Calculated properties

[GGA-PBEsol] FeRh3Al2 [No. 123], +1.5% uniaxial strain along [100] (remark: without LO-TO splitting): highest zone-center phonon = 378 cm⁻¹
[r²SCAN] SrCdInGa2 [No. 119]: wavelength (dip in reflectance) = 410 nm, reflectance (dip in reflectance) = 57 %
[r²SCAN] Ta6Cr5Al [No. 71] (remark: metallic, and in good metals electrons carry most of the heat): bulk over shear modulus = 2.74, longitudinal sound speed = 4.93 km/s, transverse sound speed = 2.44 km/s, mean sound speed = 2.74 km/s, Debye temperature = 331 K, minimum lattice thermal conductivity = 0.90 W/(m K)
[r²SCAN] Nb4V3Mn11 [No. 164], (01-12) surface plane: surface energy = 2.33 J/m²
[GGA-PBEsol] Pb2Cd2SSe3 [No. 8] (remark: doubtful): electron effective mass = 0.20 electron masses
[GGA-PBEsol] KTaO3 [No. 221] (remark: doubtful: two programs disagree under PBEsol): static dielectric constant = 699.7; vs lab value: static permittivity = 239 (298 K)
[r2SCAN+rVV10] PdTe2O5 [No. 15], at 300 K: median free path (heat carriers) = 16 nm, median speed (heat carriers) = 2.0 km/s, median lifetime (heat carriers) = 7.8 ps
[r²SCAN] PdTl [No. 194]: volume = 21.7 Å³ per atom
[r²SCAN] IrInSn [F-43m]: nearest neighbours (Ir–In) = 2.75 Å, nearest neighbours (Ir–Sn) = 2.75 Å
[r²SCAN] Ni8As [No. 139]: volume = 10.8 Å³ per atom
[r2SCAN with HSE06 band edges] Sr2Sb2O2Se3 [C2/m], F on Se's site, site 4i at 0.37 0 0.3, in the growth that favours it most (remark: further charges may be stable; By its imaginary polar vibration the perfect crystal would distort at 0 K, and these numbers are for the undistorted form): formation energy with Fermi level at valence band top (charge -1) = 1.70 eV
[r2SCAN+rVV10] KZnAs [No. 194], at 600 K: cubic forces at classical thermal displacements percent of harmonic = 29, four phonon percent of heat carrying phonons scattering = 24, tunnelling percent of conductivity = 5
[r2SCAN+rVV10 with HSE06 band edges] 2D heterostructure PtTeS/TiNBr (remark: this method failed a lab check: barrier for holes): hole barrier from the lower sheet into the upper = -0.446 eV
[r2SCAN+rVV10] rock-salt GaN [Fm-3m], (100) surface: surface semilocal electron affinity = 3.48 eV, surface semilocal ionisation energy = 4.84 eV; vs lab value: GaN (P63mc): surface electron affinity = 4.1 eV, surface ionisation energy = 7.5 eV (p-type; sum of electron affinity and band gap)
[r²SCAN] Sm2MgGe2 [No. 127] (remark: metallic, and in good metals electrons carry most of the heat): bulk over shear modulus = 1.31, longitudinal sound speed = 4.76 km/s, transverse sound speed = 2.93 km/s, mean sound speed = 3.23 km/s, Debye temperature = 336 K, minimum lattice thermal conductivity = 0.72 W/(m K)
[r²SCAN] Ir3PtB3 [No. 148]: permittivity at 633 nm (ε1) = -3.3, permittivity at 633 nm (ε2) = 20
[HSE] Cd4TeSe3 [No. 25], point defect Se_i (remark: further charges may be stable): transition level above valence band (+2/0) = 0.37 eV, transition level below conduction band (+2/0) = 0.92 eV
[r2SCAN+rVV10] Y4SnSe2S [No. 74]: states at Fermi level with spin-orbit coupling = 0.31 per eV per atom
[r²SCAN] ZnGeAsP [R3m]: states at the Fermi level per eV per atom of its element (Zn 3d) = 0.005, states at the Fermi level per eV per atom of its element (Ge 4s) = 0.013, states at the Fermi level per eV per atom of its element (Ge 4p) = 0.010, states at the Fermi level per eV per atom of its element (As 4s) = 0.005, states at the Fermi level per eV per atom of its element (As 4p) = 0.030, states at the Fermi level per eV per atom of its element (P 3p) = 0.061
[HSE] K2MoOCl5 [Pnma]: electronic permittivity = 2.96, refractive index = 1.72, birefringence = 0.043, reflectance below the gap = 0.070, electronic polarisability = 20.7 Å³ per formula unit
[r2SCAN+U] delafossite AgFeO2 [No. 166], temperature: 300, grain: 50 (remark: without scattering by spins): lattice thermal conductivity in its best direction at 300 K by the Boltzmann equation in r2SCAN+U = 26.54 W/(m K), mean lattice thermal conductivity with one isotope of each element at 300 K by the Boltzmann equation in r2SCAN+U = 20.43 W/(m K), lattice thermal conductivity along a at 300 K by the Boltzmann equation in r2SCAN+U = 17.09 W/(m K), lattice thermal conductivity along b at 300 K by the Boltzmann equation in r2SCAN+U = 17.09 W/(m K), lattice thermal conductivity along c at 300 K by the Boltzmann equation in r2SCAN+U = 26.54 W/(m K)
[GGA-PBEsol] La3Zn2Ga4 [No. 12]: density of states within about 0.2 eV of the Fermi level = 0.653 states/eV per atom
[r2SCAN, Reuss's bound at 300 K] NaGe2N3 [No. 36]: Reuss bulk modulus at 300 K by r2SCAN = 147.0 GPa
[HSE06 + SOC] AgZnInTe3 [Cm]: undoped Seebeck coefficient (best conducting, 600 K) = -164 μV/K, undoped Seebeck coefficient (best conducting, 900 K) = -114 μV/K, undoped Seebeck coefficient (second, 600 K) = -552 μV/K, undoped Seebeck coefficient (second, 900 K) = -377 μV/K, undoped Seebeck coefficient (third, 600 K) = -738 μV/K, undoped Seebeck coefficient (third, 900 K) = -513 μV/K
[r²SCAN] HfPd9Ag2 [P4/mmm]: electrons per atom (filled shells, Hf 5d) = 2.7, band centre from the Fermi level (filled shells, Hf 5d) = -3.24 eV, electrons per atom (filled shells, Pd 4d) = 9.3, band centre from the Fermi level (filled shells, Pd 4d) = -2.52 eV, electrons per atom (filled shells, Ag 4d) = 9.8, band centre from the Fermi level (filled shells, Ag 4d) = -4.32 eV
[r²SCAN] L10 NiPt, Mn as a dilute alloying solute (remark: it replaces Ni; with a chemical potential of -0.16 eV for the replaced atom): heat of solution from its element = -1.33 eV
[r2SCAN+rVV10] film of Cmce CoGe2(110) on F-43m BeTe(110) (remark: this method failed a lab check: work of separation): work of separation = 0.839 J/m²
[r2SCAN+rVV10] C5H7N9 [No. 7]: elastic constant (C44) = 5.7 GPa, elastic constant (C55) = 20.6 GPa, elastic constant (C66) = 4.1 GPa, elastic constant (C15) = 13.9 GPa, elastic constant (C25) = 11.5 GPa, elastic constant (C35) = 11.1 GPa
[r²SCAN] Pb2Mg2SSe3 [P4mm], -1.5% biaxial strain in the (110) plane: volume = 24.2 Å³ per atom
[GGA-PBEsol] ThFe2Si2 [No. 139], -2.4% uniaxial strain along [100]: calculated band gap = 0.00 eV
[r²SCAN] TiPt5P [No. 123], +1.5% shear strain between [110] and [001]: mean distance to the nearest neighbour = 2.534 Å, shortest distance from Pt to its first shell of neighbours = 2.438 Å, longest distance from Pt to its first shell of neighbours = 2.800 Å
[r²SCAN] KNa2AuO2 [Pnnm]: isochoric specific heat at 298 K = 0.421 J/(g K)